Simulation summary

Formula & Space group & Functional & Remark & Largest atomic moment [μB] & Magnetisation [T] & Lead of parallel spins over the best other order [meV per magnetic atom] \\
\hline
Gd4Mo4O11 & No. 55 & r2SCAN & the magnetic order is undecided & 6.86 & 0.00 & -4 \\
Bi2CoMnO6 & No. 15 & r²SCAN+U & - & 2.75 & 0.59 & 7 \\